Simulation summary

1. LiBSe2 (I-42d): r²SCAN unit-cell volume (16 atoms) 283.9 Å³, volume per atom 17.74 Å³
2. Zr2Rh5GaB2 (P4/mbm): r²SCAN unit cell volume (Z = 2) 269.0 Å³